Calculated properties

monoclinic V<sub>2</sub>Tl<sub>3</sub>LiCl<sub>9</sub> (C2/m); hybrid DFT (HSE06); max abs(m) in V atomic spheres: 2.37 μB
trigonal MoCrAcO<sub>6</sub> (P312); hybrid DFT (HSE06); max abs(m) in Cr atomic spheres: 2.44 μB
tetragonal YBaK<sub>2</sub>F<sub>8</sub> (I-4m2); hybrid DFT (HSE06); max abs(m) in F atomic spheres: 0.13 μB
rhombohedral NbCe<sub>4</sub>O<sub>10</sub> (R-3m); hybrid DFT (HSE06); max abs(m) in Ce atomic spheres: 0.49 μB